{"formula": "scandium monotelluride", "sg": "P4/nmm", "xc": "LDA", "cell volume V (Z = 2) [Å³]": 93.41, "volume per atom [Å³]": 23.35}
{"formula": "orpiment (As2S3)", "sg": "P21/c", "xc": "optB86b-vdW", "cell volume V (20 atoms) [Å³]": 457.2}
{"formula": "CsIn2", "sg": "Imma", "xc": "GGA-PBEsol", "cell volume V (Z = 4) [Å³]": 415.7, "volume per atom [Å³]": 34.64}
{"formula": "rorisite (CaFCl)", "sg": "P4/nmm", "xc": "r²SCAN", "cell volume V [Å³]": 103.0, "number of formula units Z": 2, "volume per atom [Å³]": 17.16}
{"formula": "In2SeS", "sg": "P2/m", "xc": "PBE+D3(BJ)", "cell volume V [Å³]": 196.4, "number of formula units Z": 2, "volume per atom [Å³]": 24.54}
{"formula": "KTi6Nb3Pb3Sn2", "sg": "C2/m", "xc": "r2SCAN+rVV10", "cell volume V [Å³]": 1298, "number of atoms in the cell": 60}
{"formula": "La2FeRhGe4", "sg": "Pm", "xc": "PET-OMat-S (machine-learned potential)", "cell volume V (8 atoms) [Å³]": 162.0, "volume per atom [Å³]": 20.25}
{"formula": "barium trisulfide", "sg": "P-42_1m", "xc": "r²SCAN", "cell volume V [Å³]": 201.5, "number of formula units Z": 2}
{"formula": "Nb3WSe8", "sg": "Pm", "xc": "optB86b-vdW", "cell volume V (Z = 1) [Å³]": 256.9}
{"formula": "Mo2CrSi6", "sg": "C222", "xc": "r²SCAN", "cell volume V [Å³]": 230.5, "number of atoms in the cell": 18, "volume per atom [Å³]": 12.81}
{"formula": "Pb2HfTiO6", "sg": "P4mm", "xc": "GGA-PBEsol", "cell volume V (10 atoms) [Å³]": 132.8, "volume per atom [Å³]": 13.28}
{"formula": "Y2O2(SeO4)", "sg": "I4_1/acd", "xc": "r²SCAN", "cell volume V (Z = 8) [Å³]": 907.9, "volume per atom [Å³]": 12.61}
{"formula": "Li2TeBr6", "sg": "P-31m", "xc": "optB88-vdW", "cell volume V [Å³]": 249.2, "number of formula units Z": 1}
{"formula": "AuPt2Sn", "sg": "P4/mmm", "xc": "GGA-PBEsol", "cell volume V (Z = 1) [Å³]": 66.91}
{"formula": "BaPt2P4", "sg": "Immm", "xc": "r2SCAN+SOC", "cell volume V (14 atoms) [Å³]": 277.6}
{"formula": "CdIn2Se2Te2", "sg": "C2", "xc": "PBEsol+D3(BJ)", "cell volume V (Z = 2) [Å³]": 421.9}